Simulation summary

InCuSiS4 (I-4), V_S by r2SCAN with HSE06 band edges -> zero-phonon transition energy for hole capture by the q = -1 defect 2.48 eV, E_rel (h⁺ capture at q = -1) 0.46 eV, avg. phonon energy (h⁺ capture at q = -1) 27 meV, lower bound on the HR factor for hole capture at charge -1 17.1, classical barrier for nonradiative hole capture in charge state -1 2.24 eV, peak photon energy emitted if hole capture by the -1 charge state is radiative 2.02 eV
Mg2Pt9Ag (P4/mmm) by r²SCAN -> DOS within ~0.4 eV of EF 0.733 states/eV per atom
CoLa2S (Cmcm) by r2SCAN+rVV10 -> second-order elastic constant C11 115 GPa, second-order elastic constant C12 32.9 GPa, second-order elastic constant C13 64.1 GPa, second-order elastic constant C22 83.0 GPa, second-order elastic constant C23 29.4 GPa, second-order elastic constant C33 113 GPa
La4Sr3O9 (R3), neutral V_O (site 2 of 3), 32-atom cell, from the pure elements by HSE (remark: doubtful: it includes the strain energy of another functional's geometry) -> defect formation enthalpy ΔHf 5.97 eV
Cs2Ag3I2Br3 (C2/m) by r²SCAN (remark: doubtful) -> direction-averaged hole mass mh (harmonic mean) 1.972 m_e
CuC3NH4I in bilayer form by r2SCAN+rVV10 (remark: this method failed a lab check: normal stiffness) -> interfacial normal stiffness 33.0 GPa/nm
Ti3S4 (C2/m) by r²SCAN -> plasma frequency 2.47 eV, root-mean-square Fermi velocity 2.85 ×10⁵ m/s, ρλ 25.4 ×10⁻¹⁶ Ω m², lowest free-carrier plasma energy 2.04 eV, ħω_p (max) 2.88 eV, ρλ along the most favorable axis 19.6 ×10⁻¹⁶ Ω m²
Y4AsS3 (I4/mmm) by r²SCAN -> mass per unit volume 4.96 g/cm³, energy relative to the most stable decomposition products -1 meV/atom, cohesive energy of the solid 5.70 eV atom⁻¹, density of states at the Fermi level 0.41 per eV per atom